r2SCAN with spin–orbit coupling predicts that electrons in Na3MoO3F3 [R3] has a S at carrier concentration 1e+18 cm⁻³ and T = 600 K of -728 uV/K, a S at carrier concentration 1e+19 cm⁻³ and T = 600 K of -530 uV/K, a S at carrier concentration 1e+20 cm⁻³ and T = 600 K of -332 uV/K and a S at carrier concentration 1e+21 cm⁻³ and T = 600 K of -143 uV/K.
HSE06 with spin–orbit coupling predicts that free carriers (electrons) in ordered CuAlTe0.5S1.5 [No. 5] has a S at carrier concentration 1e+18 cm⁻³ and T = 600 K of -424 uV/K, a S at carrier concentration 1e+19 cm⁻³ and T = 600 K of -233 uV/K and a S at carrier concentration 1e+20 cm⁻³ and T = 600 K of -97 uV/K.
HSE06 with spin–orbit coupling predicts that free carriers (electrons) in Ca3UO6 (tricalcium uranate) [No. 148] (remark: The electrons are so heavy that they may hop rather than move in bands, which the calculation assumes) has a S at carrier concentration 1e+18 cm⁻³ and T = 600 K of -808 uV/K, a S at carrier concentration 1e+19 cm⁻³ and T = 600 K of -609 uV/K, a S at carrier concentration 1e+20 cm⁻³ and T = 600 K of -410 uV/K and a S at carrier concentration 1e+21 cm⁻³ and T = 600 K of -206 uV/K.
r2SCAN with spin–orbit coupling gives electrons in K3B6O10Cl [R3m] a S at carrier concentration 1e+18 cm⁻³ and T = 600 K of -505 uV/K, a S at carrier concentration 1e+19 cm⁻³ and T = 600 K of -309 uV/K and a S at carrier concentration 1e+20 cm⁻³ and T = 600 K of -132 uV/K.
HSE06 with spin–orbit coupling gives holes in Sc2GeSe4 [Fd-3m] a S at carrier concentration 1e+18 cm⁻³ and T = 600 K of 691 uV/K, a S at carrier concentration 1e+19 cm⁻³ and T = 600 K of 493 uV/K, a S at carrier concentration 1e+20 cm⁻³ and T = 600 K of 297 uV/K and a S at carrier concentration 1e+21 cm⁻³ and T = 600 K of 115 uV/K.
r2SCAN with spin–orbit coupling predicts that holes in ordered CdSe0.5S0.5 [No. 122] has a S at carrier concentration 1e+18 cm⁻³ and T = 600 K of 646 uV/K, a S at carrier concentration 1e+19 cm⁻³ and T = 600 K of 449 uV/K, a S at carrier concentration 1e+20 cm⁻³ and T = 600 K of 260 uV/K and a S at carrier concentration 1e+21 cm⁻³ and T = 600 K of 116 uV/K.
HSE06 with spin–orbit coupling predicts that holes in AgGa3As2Se2 [P-4m2] has a S at carrier concentration 1e+18 cm⁻³ and T = 600 K of 598 uV/K, a S at carrier concentration 1e+19 cm⁻³ and T = 600 K of 403 uV/K, a S at carrier concentration 1e+20 cm⁻³ and T = 600 K of 227 uV/K and a S at carrier concentration 1e+21 cm⁻³ and T = 600 K of 90 uV/K.
HSE06 with spin–orbit coupling predicts that free carriers (electrons) in BaZnO2 (barium zinc oxide) [No. 63] has a S at carrier concentration 1e+18 cm⁻³ and T = 600 K of -449 uV/K, a S at carrier concentration 1e+19 cm⁻³ and T = 600 K of -256 uV/K and a S at carrier concentration 1e+20 cm⁻³ and T = 600 K of -97 uV/K.
HSE06 with spin–orbit coupling gives holes in Li3YBi2 [P-3m1] a S at carrier concentration 1e+18 cm⁻³ and T = 600 K of -24 uV/K, a S at carrier concentration 1e+19 cm⁻³ and T = 600 K of -22 uV/K, a S at carrier concentration 1e+20 cm⁻³ and T = 600 K of 0 uV/K and a S at carrier concentration 1e+21 cm⁻³ and T = 600 K of 27 uV/K.
r2SCAN with spin–orbit coupling gives holes in 6H-carborundum [No. 186] a S at carrier concentration 1e+18 cm⁻³ and T = 600 K of 686 uV/K, a S at carrier concentration 1e+19 cm⁻³ and T = 600 K of 488 uV/K, a S at carrier concentration 1e+20 cm⁻³ and T = 600 K of 291 uV/K and a S at carrier concentration 1e+21 cm⁻³ and T = 600 K of 115 uV/K.
r2SCAN with spin–orbit coupling gives holes in BaSi [Cmcm] (remark: The undoped crystal's own electrons and holes change the coefficient by 10 μV/K or more up to 10²⁰ per cm³ at 300 K, up to 10²⁰ at 600 K and up to 10²¹ at 900 K, and the second set's often at heavier doping and lower temperature too. Those values, of which some even have their sign reversed, hang on the overlap, and on giving electrons and holes the same relaxation time. r2SCAN can close a real gap. HSE06 gives these bands no gap) a S at carrier concentration 1e+18 cm⁻³ and T = 600 K of -3 uV/K, a S at carrier concentration 1e+19 cm⁻³ and T = 600 K of -3 uV/K, a S at carrier concentration 1e+20 cm⁻³ and T = 600 K of 0 uV/K and a S at carrier concentration 1e+21 cm⁻³ and T = 600 K of 20 uV/K.
r2SCAN with spin–orbit coupling predicts that holes in Ge1 Y1 Zn1 [No. 194] (remark: The undoped crystal's own electrons and holes change the coefficient by 10 μV/K or more up to 10²¹ per cm³ at 300 K, up to 10²¹ at 600 K and up to 10²¹ at 900 K, and the second set's often at heavier doping and lower temperature too. Those values, of which some even have their sign reversed, hang on the overlap, and on giving electrons and holes the same relaxation time. r2SCAN can close a real gap. HSE06 gives these bands no gap) has a S at carrier concentration 1e+18 cm⁻³ and T = 600 K of -13 uV/K, a S at carrier concentration 1e+19 cm⁻³ and T = 600 K of -13 uV/K and a S at carrier concentration 1e+21 cm⁻³ and T = 600 K of -13 uV/K.
r2SCAN with spin–orbit coupling gives electrons in MgGaRhO4 [Imma] (remark: The undoped crystal's own electrons and holes change the coefficient by 10 μV/K or more up to 10¹⁸ per cm³ at 900 K, and the second set's often at heavier doping and lower temperature too. Those values hang on the gap, and on giving electrons and holes the same relaxation time. r2SCAN usually makes a gap too narrow. HSE06 gives these bands a gap of 2.60 eV) a S at carrier concentration 1e+18 cm⁻³ and T = 600 K of -521 uV/K, a S at carrier concentration 1e+19 cm⁻³ and T = 600 K of -326 uV/K, a S at carrier concentration 1e+20 cm⁻³ and T = 600 K of -161 uV/K and a S at carrier concentration 1e+21 cm⁻³ and T = 600 K of -97 uV/K.
r2SCAN with spin–orbit coupling predicts that holes in Ca2LaAgSe4 [P2/m] (remark: The undoped crystal's own electrons and holes change the coefficient by 10 μV/K or more up to 10¹⁸ per cm³ at 900 K, and the second set's often at heavier doping and lower temperature too. Those values hang on the gap, and on giving electrons and holes the same relaxation time. r2SCAN usually makes a gap too narrow. HSE06 gives these bands a gap of 1.75 eV) has a S at carrier concentration 1e+18 cm⁻³ and T = 600 K of 727 uV/K, a S at carrier concentration 1e+19 cm⁻³ and T = 600 K of 529 uV/K, a S at carrier concentration 1e+20 cm⁻³ and T = 600 K of 334 uV/K and a S at carrier concentration 1e+21 cm⁻³ and T = 600 K of 158 uV/K.
HSE06 with spin–orbit coupling gives holes in calcite-type scandium orthoborate a S at carrier concentration 1e+18 cm⁻³ and T = 600 K of 867 uV/K, a S at carrier concentration 1e+19 cm⁻³ and T = 600 K of 669 uV/K, a S at carrier concentration 1e+20 cm⁻³ and T = 600 K of 470 uV/K and a S at carrier concentration 1e+21 cm⁻³ and T = 600 K of 274 uV/K.
r2SCAN+U with spin–orbit coupling gives holes in Ca1 F6 Ni1 [No. 148] (remark: The holes are so heavy that they may hop rather than move in bands, which the calculation assumes) a S at carrier concentration 1e+18 cm⁻³ and T = 600 K of 872 uV/K, a S at carrier concentration 1e+19 cm⁻³ and T = 600 K of 674 uV/K, a S at carrier concentration 1e+20 cm⁻³ and T = 600 K of 476 uV/K and a S at carrier concentration 1e+21 cm⁻³ and T = 600 K of 277 uV/K.